First-principles data

r²SCAN predicts that hexagonal lithium phosphide in P63/mmc has a theoretical energy gap of 1.10 eV.
HSE06 gives Rb2AgCmBr6 in Fm-3m a theoretical minimum vertical gap between the valence and conduction bands of 4.69 eV and a theoretical electronic band gap Eg with SOC included of 3.82 eV.
MACE-MPA-0 (machine-learned potential) gives NaLaS2 in R-3m (remark: without LO-TO splitting) a highest phonon wavenumber at q = 0 (without LO–TO splitting) of 233 1/cm.
r²SCAN gives BaFeRhAs2 in I-4m2 a ΔHf of -0.77 eV/atom.
r²SCAN+rVV10 predicts that TiMgDy2O6 in P21/c has a cell volume per atom of 11.1 A^3/atom.
r²SCAN+rVV10 gives C11H18Cl3N2NbO2 in P-1 a C 2p orbital occupancy per atom of 2.9, a DOS-weighted average of E − E_VBM over occupied C 2p states of -5.90 eV, an O 2p orbital occupancy per atom of 4.2, a DOS-weighted average of E − E_VBM over occupied O 2p states of -6.03 eV, a Cl 3p orbital occupancy per atom of 5.5 and a DOS-weighted average of E − E_VBM over occupied Cl 3p states of -3.26 eV.
r²SCAN predicts that TaSr3N3 in P63/m has a ΔE_hull of 92 meV/atom, a cohesive energy per atom of 5.03 eV/atom, a ρ_calc of 5.44 g/cm3 and a formation energy E_f calculated with spin–orbit coupling (SOC) of -1.070 eV/atom.
r²SCAN with spin–orbit coupling predicts that mobile electrons in In2Ba3O5Se in P4/mmm (remark: The undoped crystal's own electrons and holes change the coefficient by 10 μV/K or more up to 10¹⁸ per cm³ at 900 K, and the second set's often at heavier doping and lower temperature too. Those values hang on the gap, and on giving electrons and holes the same relaxation time. r2SCAN usually makes a gap too narrow. HSE06 gives these bands a gap of 1.31 eV) has a (S²σ/τ)_max at T = 300 K of 1.9 ×10¹⁰ W/(m K² s), a (S²σ/τ)_max at T = 600 K of 5.3 ×10¹⁰ W/(m K² s) and a (S²σ/τ)_max at T = 900 K of 9.6 ×10¹⁰ W/(m K² s).
r²SCAN+rVV10 gives I4/mcm Fe2B(001) on Fm-3m RbI(100) (remark: this method failed a lab check: work of separation) a work of interfacial separation of 0.31 J m⁻².
r²SCAN gives Ac3ZnGe in C2/m a total spin magnetization with SOC of 0.73 μB per formula unit.
r²SCAN predicts that trigonal chromium sesquisulfide has a magnetic moment of 0.30 μ_B/atom.
r²SCAN predicts that CoY7S5 in Cmcm has a Vzz(Co) of -4.09 ×10²¹ V/m², a quadrupole asymmetry parameter for cobalt of 0.18, a Co NQCC (absolute value) of 41.5 MHz and a maximum cobalt nuclear quadrupole resonance (NQR) frequency of 8.87 MHz.